## orthorhombic Ga$_{2}$PtMgSr (space group #44)
r²SCAN results
Mg NQCC (absolute value): 4.86 MHz
highest Mg NQR frequency: 1.41 MHz

## tetragonal ZnPt$_{4}$Ca$_{2}$Si$_{3}$ (space group #115)
r²SCAN results
Zn NQCC (absolute value): 7.28 MHz
highest Zn NQR frequency: 2.18 MHz

## monoclinic Be$_{2}$ZnCl$_{6}$ (space group #15)
r²SCAN results
Be NQCC (absolute value): 0.089 MHz
highest Be NQR frequency: 0.051 MHz

## YbPdZn (space group Pnma)
r²SCAN results
Zn NQCC (absolute value): 6.63 MHz
highest Zn NQR frequency: 1.79 MHz

## SrNi3Zn2 (space group P6/mmm)
r²SCAN results
Ni NQCC (absolute value): 10.4 MHz
highest Ni NQR frequency: 5.31 MHz
electric field gradient V$_{zz}$ at Zn: -7.39 ×10²¹ V/m²
EFG asymmetry parameter η at the Zn site: 0.00
Zn NQCC (absolute value): 21.8 MHz
highest Zn NQR frequency: 6.54 MHz

## rhombohedral AlCuBa$_{2}$ (space group #160)
r2SCAN+rVV10 results
Al NQCC (absolute value): 3.36 MHz
highest Al NQR frequency: 1.01 MHz

## orthorhombic MnGeO (space group #31)
r²SCAN results
Ge NQCC (absolute value): 78.8 MHz
highest Ge NQR frequency: 12.9 MHz
electric field gradient V$_{zz}$ at O: 4.42 ×10²¹ V/m²
EFG asymmetry parameter η at the O site: 0.72
O NQCC (absolute value): 2.74 MHz
highest O NQR frequency: 0.758 MHz

## monoclinic BiPd$_{4}$Mg (space group #12)
r²SCAN results
Bi NQCC (absolute value): 57.5 MHz
highest Bi NQR frequency: 9.35 MHz

## tetragonal PdIrCaSi$_{2}$ (space group #119)
r²SCAN results
Pd NQCC (absolute value): 28.9 MHz
highest Pd NQR frequency: 8.66 MHz
EFG asymmetry parameter η at the Si site: 0.43

## tetragonal Bi$_{2}$AlBa (space group #129)
r2SCAN+rVV10 results
Al NQCC (absolute value): 8.35 MHz
highest Al NQR frequency: 2.51 MHz

## rhombohedral Ti$_{3}$ZrMgS$_{8}$ (space group #166)
r²SCAN results
Zr NQCC (absolute value): 9.65 MHz
highest Zr NQR frequency: 2.89 MHz
electric field gradient V$_{zz}$ at Ti: -2.26 ×10²¹ V/m²
EFG asymmetry parameter η at the Ti site: 0.62
Ti NQCC (absolute value): 13.5 MHz
highest Ti NQR frequency: 2.78 MHz

## orthorhombic GaInSc$_{4}$O (space group #63)
r²SCAN results
Ga NQCC (absolute value): 8.96 MHz
highest Ga NQR frequency: 4.48 MHz
electric field gradient V$_{zz}$ at O: 3.20 ×10²¹ V/m²
EFG asymmetry parameter η at the O site: 0.01
O NQCC (absolute value): 1.98 MHz
highest O NQR frequency: 0.595 MHz

## TiTa2NbC4 (space group P2/m)
r²SCAN results
Nb NQCC (absolute value): 8.23 MHz
highest Nb NQR frequency: 1.36 MHz

## SrZnPBr (space group R-3m)
r2SCAN+rVV10 results
Br NQCC (absolute value): 18.3 MHz
highest Br NQR frequency: 9.17 MHz

## tetragonal Mn$_{2}$BaP$_{2}$ (space group #139)
r²SCAN results
Mn NQCC (absolute value): 23.0 MHz
highest Mn NQR frequency: 6.90 MHz
electric field gradient V$_{zz}$ at P: -0.71 ×10²¹ V/m²
EFG asymmetry parameter η at the P site: 0.00

## tetragonal AgNiMg$_{2}$ (space group #123)
r²SCAN results
Ni NQCC (absolute value): 3.13 MHz
highest Ni NQR frequency: 1.56 MHz
electric field gradient V$_{zz}$ at Ag: 3.32 ×10²¹ V/m²
EFG asymmetry parameter η at the Ag site: 0.00